DFT results

Ga3Cu3Te4Se2 in #5 by r²SCAN+rVV10 → conventional cell volume 1202 Å³, number of atoms in the cell 48
Na2MgNi3O8 in R-3m by r²SCAN+U → conventional cell volume (hexagonal axes) 459.9 Å³, number of formula units Z 3, volume per atom 10.95 Å³
Ni9PtMn2 in #164 by HSE12 → conventional cell volume 147.7 Å³, number of atoms in the cell 12
HfZr2GeO8 in P2/m by PBEsol → conventional cell volume (Z = 1) 142.0 Å³
Al4GaAs4Sb in #44 by LDA → conventional cell volume (20 atoms) 469.2 Å³, volume per atom 23.46 Å³
Al2In2N3P in #8 by PET-OMat-S+D3(BJ) (machine-learned potential) → conventional cell volume 241.7 Å³, number of formula units Z 2
ZnHgSSe in Pmm2 by r2SCAN → conventional cell volume 96.99 Å³, number of formula units Z 1
Pt2Cs in #191 by PBEsol → conventional cell volume (Z = 1) 87.99 Å³